Computed values

DFT (PBEsol) gives Li5AgI6 (space group P31m) a longitudinal speed of sound in a polycrystal of 2.481 km/s, a transverse speed of sound in a polycrystal of 1.109 km/s and an elastic Debye temperature of 117.3 K.
DFT (PBEsol) predicts that Al₆PAs₅ (space group C2) has a longitudinal speed of sound in a polycrystal of 6.059 km/s, a transverse speed of sound in a polycrystal of 3.401 km/s and an elastic Debye temperature of 399.6 K.
r2SCAN meta-GGA gives CoRu2Cu (space group P4/mmm) a longitudinal speed of sound in a polycrystal of 5.442 km/s, a transverse speed of sound in a polycrystal of 2.848 km/s and an elastic Debye temperature of 408.4 K.
DFT (PBEsol) predicts that Ta₄WMo (space group Amm2) has a longitudinal speed of sound in a polycrystal of 4.505 km/s, a transverse speed of sound in a polycrystal of 2.135 km/s and an elastic Debye temperature of 279.1 K.
HSE06 hybrid DFT gives HgMoNiIr (space group I4/mmm) a longitudinal speed of sound in a polycrystal of 4.498 km/s, a transverse speed of sound in a polycrystal of 2.260 km/s and an elastic Debye temperature of 306.4 K.
MACE-MPA-0 (machine-learned potential) predicts that GaBAl₆N₄As₄ (space group P1) (remark: doubtful: it relaxed to a cell whose proportions differ from the given one's by over 8%) has a longitudinal speed of sound in a polycrystal of 6.298 km/s, a transverse speed of sound in a polycrystal of 3.129 km/s and an elastic Debye temperature of 421.9 K.
HSE06 hybrid DFT gives Mn₅Fe (space group P-6m2) a longitudinal speed of sound in a polycrystal of 7.423 km/s, a transverse speed of sound in a polycrystal of 3.717 km/s and an elastic Debye temperature of 574.4 K.
DFT (PBEsol) gives AcLaTl₂Te₂Se₂ (space group P2/m) a longitudinal speed of sound in a polycrystal of 2.852 km/s, a transverse speed of sound in a polycrystal of 1.599 km/s and an elastic Debye temperature of 162.1 K.